{"formula": "K2Ni9In2Sn5", "sg": "P-3m1", "xc": "r2SCAN+rVV10", "unit cell volume (18 atoms) [Å³]": 335.7, "volume per atom [Å³]": 18.65}
{"formula": "molybdenum rhenium boride MoRe₂B₆", "sg": "Cmcm", "xc": "r2SCAN", "unit cell volume (Z = 4) [Å³]": 331.2}
{"formula": "LuPb2", "sg": "I4/mmm", "xc": "PBE", "unit cell volume (Z = 2) [Å³]": 173.1}
{"formula": "Cu₂CdGeTe₂S₂", "sg": "C2", "xc": "r2SCAN", "cell volume V [Å³]": 381.6, "number of formula units Z": 2}
{"formula": "Rb2Pb2O5", "sg": "C2/m", "xc": "r2SCAN+rVV10", "cell volume V (Z = 2) [Å³]": 309.4}
{"formula": "KAl₃GeSb₂", "sg": "Pnnm", "xc": "HSE06", "volume of the unit cell [Å³]": 748.7, "number of formula units Z": 4}
{"formula": "hafnium trisulphide", "sg": "P2₁/m", "xc": "r2SCAN+rVV10", "unit-cell volume [Å³]": 163.5, "number of formula units Z": 2, "volume per atom [Å³]": 20.44}
{"formula": "MgSn", "sg": "P4/mmm", "xc": "r2SCAN", "cell volume V (2 atoms) [Å³]": 46.92}
{"formula": "CaGa₂SiO₆", "sg": "Cc", "xc": "HSE06", "cell volume V (Z = 4) [Å³]": 450.8, "volume per atom [Å³]": 11.27}
{"formula": "dirubidium uranium hexafluoride", "sg": "P6̄2m", "xc": "r2SCAN", "unit-cell volume (9 atoms) [Å³]": 151.1, "volume per atom [Å³]": 16.79}
{"formula": "NdAuIn", "sg": "P-62m", "xc": "r2SCAN", "unit-cell volume [Å³]": 218.8, "number of atoms in the cell": 9}
{"formula": "Nb-Ga compound Nb₅Ga", "sg": "Cmmm", "xc": "PET-OMAD-S (machine-learned potential)", "volume of the conventional unit cell (Z = 2) [Å³]": 204.9}
{"formula": "tungsten aluminum boride W₂AlB₂", "sg": "I4̄m2", "xc": "r2SCAN", "conventional cell volume [Å³]": 221.4, "number of formula units Z": 4}
{"formula": "copper osmium oxide CuOs₃O₈", "sg": "Cmmm", "xc": "r2SCAN+U", "cell volume (24 atoms) [Å³]": 255.4, "volume per atom [Å³]": 10.64}
{"formula": "indium iridium oxide In₂IrO₆", "sg": "P312", "xc": "r2SCAN", "unit cell volume [Å³]": 109.6, "number of atoms in the cell": 9, "volume per atom [Å³]": 12.18}
{"formula": "Ca2MgO3", "sg": "Immm", "xc": "HSE06", "conventional cell volume (Z = 2) [Å³]": 148.2, "volume per atom [Å³]": 12.35}